Formula	Symmetry	Case	Method	Remark	Result
rhombohedral Ga$_2$CrVO$_6$	R3, no. 146	-	r2SCAN+U	-	average on-site harmonic force constant for gallium 259 N/m; average on-site harmonic force constant for chromium 376 N/m; average on-site harmonic force constant for vanadium 325 N/m; average on-site harmonic force constant for oxygen 231 N/m
Ag2BeSiTe4	I-4	(101) surface	r2SCAN+rVV10	-	surface energy σ 0.5 J m⁻²
TaRhP	P31m	neutral Rh-on-P antisite (9-fold site), 27-atom cell, from the pure elements	r2SCAN+SOC	doubtful: it includes the strain energy of another functional's geometry	ΔE$_f$ 1.8 eV
rhombohedral SrU(BO$_3$)$_2$	R$\bar{3}$, no. 148	-	DFT-HSE06	-	size of the largest magnetic moment inside any uranium atomic sphere 1.71 Bohr magnetons
orthorhombic MgNi$_2$Sn$_2$	Pmmn, no. 59	-	DFT-r2SCAN	-	elastic constant C$_{44}$ 55.1 GPa; elastic constant C$_{55}$ 57.0 GPa; elastic constant C$_{66}$ 45.3 GPa
monoclinic La$_8$Sc$_2$In	C2/m, no. 12	-	DFT-r2SCAN	-	theoretical band-gap energy 0.0 eV
Sr2Pd6As	C2/m	-	DFT-r2SCAN	-	resistivity–mean free path product along the worst axis 23.2 ×10⁻¹⁶ Ω m²
RuGa2	Fddd	at 600 K	DFT-r2SCAN	-	phonon thermal conductivity 3.7 W/m·K; phonon thermal conductivity of the isotopically pure crystal 3.8 W/m·K; lattice thermal conductivity at a grain size of 100 nm 3.0 W/m·K; thermal diffusivity due to phonons 1.3 mm²/s; ρc_v 2.91 MJ/(m³ K); anharmonic phonon linewidth as a percentage of phonon frequency (weighted by heat capacity) 2.5
monoclinic Cs$_2$MgPbSeS$_3$	Cm, no. 8	-	DFT-HSE06	-	frequency of the highest optical mode at Γ in the computed cell 325.8 1/cm; ΔE$_{mix}$ vs. I$\bar{4}$2m Cs$_2$MgPbSe$_4$ and I$\bar{4}$2m Cs$_2$MgPbS$_4$ 2.035 meV atom⁻¹
hexagonal FeNi$_6$Pt	P$\bar{6}$m2, no. 187	-	DFT-r2SCAN	-	N(E$_F$) with SOC 1.21 per eV per atom; cohesive energy with SOC 4.70 eV per atom
Pd3S2	R32	(10-11) surface, 13.1 Å film	TM	doubtful: it includes the strain energy of another functional's geometry	surface energy σ 0.7 J m⁻²
cubic rubidium chloride (RbCl)	Pm$\bar{3}$m, no. 221	-	r2SCAN+rVV10	-	root-mean-square displacement of Rb along one axis at 298 K 0.144 angstrom; root-mean-square displacement of Cl along one axis at 298 K 0.138 angstrom